Simulation summary

| compound | space group | method | remark | result |
|---|---|---|---|---|
| N-Nb2O5 | C2/m | r2SCAN shifted to the HSE06 gap | - | photon energy at which the direct absorption coefficient reaches 1 μm⁻¹ 4.20 eV; calculated offset of the absorption onset above the band gap 1.15 eV; photon energy at which the direct absorption coefficient reaches 10 μm⁻¹ 4.57 eV; direct absorption coefficient at 589 nm 0.00 per μm; photovoltaic efficiency limit of a 0.5 μm film from direct optical transitions 0.1 % |
| LaScCu2Sn2 | P-3m1 | DFT (r2SCAN) | - | intraband plasma frequency 2.68 eV; root mean square (RMS) electron velocity on the Fermi surface 4.10 ×10⁵ m/s; ρ_0λ product 31.2 ×10⁻¹⁶ Ω m²; minimum plasma frequency 1.79 eV; maximum plasma frequency 3.03 eV; ρλ along the most favorable axis 25.9 ×10⁻¹⁶ Ω m² |
| PtRh5 | P4/mmm | DFT (LDA) | doubtful: it includes the strain energy of another functional's geometry | ΔE_f 0.01 eV per atom |
| BiS2 | P21 | r2SCAN+rVV10 and r2SCAN | signs depend on the cell's orientation | piezoelectric stress coefficient e34 0.02 C m⁻²; piezoelectric stress coefficient e36 0.00 C m⁻² |